DFT results

YCo2GeSi (I4mm) by DFT (r2SCAN) → 4d orbital population per Y atom (occupied states) 2.2, centroid of the occupied Y 4d PDOS (EF = 0) -3.03 eV, 3d orbital population per Co atom (occupied states) 8.0, centroid of the occupied Co 3d PDOS (EF = 0) -2.06 eV, 4s orbital population per Ge atom (occupied states) 1.3, centroid of the occupied Ge 4s PDOS (EF = 0) -9.57 eV
SrPt2Au4 (I4/mmm) by DFT (r2SCAN) → 5d orbital population per Pt atom (occupied states) 9.2, centroid of the occupied Pt 5d PDOS (EF = 0) -2.54 eV, 5d orbital population per Au atom (occupied states) 9.8, centroid of the occupied Au 5d PDOS (EF = 0) -4.31 eV
CaBi2F8 (I4/mmm) by DFT (r2SCAN) → 6s orbital population per Bi atom (occupied states) 1.9, Bi 6s-band center vs. VBM (occupied states) -7.05 eV, 6p orbital population per Bi atom (occupied states) 0.9, Bi 6p-band center vs. VBM (occupied states) -3.89 eV, 2p orbital population per F atom (occupied states) 5.7, F 2p-band center vs. VBM (occupied states) -2.47 eV
CsZn2(BO3)Cl2 (R32) by DFT (r2SCAN) → 2p orbital population per O atom (occupied states) 5.2, O 2p-band center vs. VBM (occupied states) -3.00 eV, 3p orbital population per Cl atom (occupied states) 5.8, Cl 3p-band center vs. VBM (occupied states) -1.27 eV
Y6IrAg5 (Cmmm) by DFT (r2SCAN) → 4d orbital population per Y atom (occupied states) 2.1, centroid of the occupied Y 4d PDOS (EF = 0) -2.04 eV, 5d orbital population per Ir atom (occupied states) 8.1, centroid of the occupied Ir 5d PDOS (EF = 0) -2.53 eV, 4d orbital population per Ag atom (occupied states) 9.7, centroid of the occupied Ag 4d PDOS (EF = 0) -5.24 eV
AgTaS3 (Pnma) by DFT (r2SCAN) → 4d orbital population per Ag atom (occupied states) 9.7, Ag 4d-band center vs. VBM (occupied states) -3.48 eV, 5d orbital population per Ta atom (occupied states) 3.6, 3p orbital population per S atom (occupied states) 4.6, S 3p-band center vs. VBM (occupied states) -2.84 eV
ZrCoGa5 (P4/mmm) by DFT (r2SCAN) → 4d orbital population per Zr atom (occupied states) 3.3, centroid of the occupied Zr 4d PDOS (EF = 0) -3.06 eV, 3d orbital population per Co atom (occupied states) 8.0, centroid of the occupied Co 3d PDOS (EF = 0) -2.08 eV, 4s orbital population per Ga atom (occupied states) 1.0, centroid of the occupied Ga 4s PDOS (EF = 0) -7.18 eV
K4SnAs2F14 (P-1) by DFT (r2SCAN) → 3p orbital population per K atom (occupied states) 6.0, K 3p-band center vs. VBM (occupied states) -10.46 eV, 5s orbital population per Sn atom (occupied states) 0.5, Sn 5s-band center vs. VBM (occupied states) -6.31 eV, 5p orbital population per Sn atom (occupied states) 0.7, Sn 5p-band center vs. VBM (occupied states) -4.03 eV
CH3EuO7S (P4_3) by r2SCAN+rVV10 → 5d orbital population per Eu atom (occupied states) 1.1, Eu 5d-band center vs. VBM (occupied states) -4.05 eV, 4f orbital population per Eu atom (occupied states) 6.2, Eu 4f-band center vs. VBM (occupied states) -0.94 eV, 1s orbital population per H atom (occupied states) 0.5, H 1s-band center vs. VBM (occupied states) -6.18 eV
U4Tc7Ge6 (Im-3m) by DFT (r2SCAN) → 6d orbital population per U atom (occupied states) 3.0, centroid of the occupied U 6d PDOS (EF = 0) -3.18 eV, 5f orbital population per U atom (occupied states) 2.9, centroid of the occupied U 5f PDOS (EF = 0) -1.03 eV, 4d orbital population per Tc atom (occupied states) 6.1, centroid of the occupied Tc 4d PDOS (EF = 0) -2.18 eV
BiZr4Te3 (Pmmn) by r2SCAN+rVV10 → 6s orbital population per Bi atom (occupied states) 1.7, centroid of the occupied Bi 6s PDOS (EF = 0) -11.11 eV, 6p orbital population per Bi atom (occupied states) 3.5, centroid of the occupied Bi 6p PDOS (EF = 0) -2.63 eV, 4d orbital population per Zr atom (occupied states) 3.1, centroid of the occupied Zr 4d PDOS (EF = 0) -2.39 eV
AgPdPtO4 (Imma) by DFT (r2SCAN) → 4d orbital population per Ag atom (occupied states) 9.8, Ag 4d-band center vs. VBM (occupied states) -2.17 eV, 4d orbital population per Pd atom (occupied states) 8.3, Pd 4d-band center vs. VBM (occupied states) -3.14 eV, 5d orbital population per Pt atom (occupied states) 7.6, Pt 5d-band center vs. VBM (occupied states) -4.05 eV
Hf6CoBi2 (P-62m) by DFT (r2SCAN) → 5d orbital population per Hf atom (occupied states) 3.1, centroid of the occupied Hf 5d PDOS (EF = 0) -1.91 eV, 3d orbital population per Co atom (occupied states) 7.8, centroid of the occupied Co 3d PDOS (EF = 0) -2.04 eV, 6s orbital population per Bi atom (occupied states) 1.5, centroid of the occupied Bi 6s PDOS (EF = 0) -12.09 eV
Tl2CeF6 (Immm) by DFT (r2SCAN) → 4f orbital population per Ce atom (occupied states) 0.8, Ce 4f-band center vs. VBM (occupied states) -2.28 eV, 2p orbital population per F atom (occupied states) 5.5, F 2p-band center vs. VBM (occupied states) -2.72 eV
La3CO2 (P-3m1) by DFT (r2SCAN) → 5d orbital population per La atom (occupied states) 1.7, centroid of the occupied La 5d PDOS (EF = 0) -2.77 eV, 4f orbital population per La atom (occupied states) 0.2, centroid of the occupied La 4f PDOS (EF = 0) -2.87 eV, 2p orbital population per C atom (occupied states) 3.1, centroid of the occupied C 2p PDOS (EF = 0) -1.31 eV
C4N4S4Cl2 (Pbca) by r2SCAN+rVV10 → 2p orbital population per C atom (occupied states) 2.1, C 2p-band center vs. VBM (occupied states) -6.44 eV, 2p orbital population per N atom (occupied states) 3.2, N 2p-band center vs. VBM (occupied states) -4.73 eV, 3p orbital population per S atom (occupied states) 3.7, S 3p-band center vs. VBM (occupied states) -4.35 eV